First-principles data

Compound  Space group  Theory  Remark  Result
Ag5NpS5  C2/m  r2SCAN  -  energy above hull 48 meV/atom; cohesive energy 3.60 eV/atom; states at Fermi level 0.26 per eV per atom; unenhanced Sommerfeld coefficient 6.7 mJ/(mol K²); density 6.65 g/cm³; formation energy with spin-orbit coupling -0.552 eV/atom
Ba2ThIrO6  Fm-3m  r2SCAN  -  energy above hull 23 meV/atom; cohesive energy 6.15 eV/atom; states at Fermi level 0.41 per eV per atom; unenhanced Sommerfeld coefficient 9.8 mJ/(mol K²); density 8.47 g/cm³; formation energy with spin-orbit coupling -2.757 eV/atom
Ca3RhAu2  Pnma  r2SCAN  -  energy above hull 38 meV/atom; cohesive energy 3.76 eV/atom; states at Fermi level 0.50 per eV per atom; unenhanced Sommerfeld coefficient 7.08 mJ/(mol K²); density 6.91 g/cm³; formation energy with spin-orbit coupling -0.678 eV/atom
NiPdS4  C2/c  r²SCAN+rVV10  -  isochoric heat capacity (50 K) 29.4 J/(mol K); isochoric heat capacity (100 K) 67.2 J/(mol K); isochoric heat capacity (200 K) 112.2 J/(mol K); isochoric heat capacity (298 K) 130.2 J/(mol K); isochoric heat capacity (600 K) 144.0 J/(mol K); isochoric heat capacity (1000 K) 147.6 J/(mol K)
a-Zr–Al–Y–O–N (21.1 at.% Zr, 10 at.% Al, 5.9 at.% Y, 56.7 at.% O and 6.3 at.% N)  -  r²SCAN+rVV10  a learned potential made the glass  vibrational entropy at 300 K 2.14 k_B per atom; zero-point energy 72.4 meV/atom
cobalt orthovanadate (Co3V2O8)  Cmc2_1  r²SCAN+U  -  isochoric heat capacity (50 K) 27 J/(mol K); isochoric heat capacity (100 K) 96 J/(mol K); isochoric heat capacity (200 K) 194 J/(mol K); isochoric heat capacity (298 K) 243 J/(mol K); isochoric heat capacity (600 K) 298 J/(mol K); isochoric heat capacity (1000 K) 313 J/(mol K)
ScInSe2  R-3m  r²SCAN+rVV10, harmonic, at constant volume  -  harmonic heat capacity at 298 K by r2SCAN 96.0 J/(mol K)
CaMg2Sb2  P-3m1  r²SCAN+rVV10  -  vibrational entropy (50 K) 20.0 J/(mol K); vibrational entropy (100 K) 62.0 J/(mol K); vibrational entropy (200 K) 130.0 J/(mol K); vibrational entropy (298 K) 175.5 J/(mol K); vibrational entropy (600 K) 260.0 J/(mol K); vibrational entropy (1000 K) 323.0 J/(mol K)